{"formula": "Ca3PbH2 (calcium lead hydride)", "sg": "Cmcm", "xc": "r2SCAN meta-GGA", "elastic stiffness C11 [GPa]": 58.8, "elastic stiffness C12 [GPa]": 19.5, "elastic stiffness C13 [GPa]": 25.5, "elastic stiffness C22 [GPa]": 58.5, "elastic stiffness C23 [GPa]": 23.8, "elastic stiffness C33 [GPa]": 81.6}